stannite GaZn2CuSe4 in No. 121 was studied in TASK, where its calculated min. direct gap minus Eg (TASK mGGA) equals 0.00 eV. Within TASK, ZnAgPSe4 in No. 82 is found to have a calculated min. direct gap minus Eg (TASK mGGA) of 0.01 eV. Li4LuMgP3 in R3m was studied in TASK, where its calculated min. direct gap minus Eg (TASK mGGA) equals 0.93 eV. Within TASK, TiLi2N2 in No. 164 is found to have a calculated min. direct gap minus Eg (TASK mGGA) of 0.56 eV. SnGe2O6 in P-31m was studied in TASK, where its calculated min. direct gap minus Eg (TASK mGGA) equals 0.04 eV. GaY3S6 in No. 146 was studied in TASK, where its calculated min. direct gap minus Eg (TASK mGGA) equals 0.22 eV.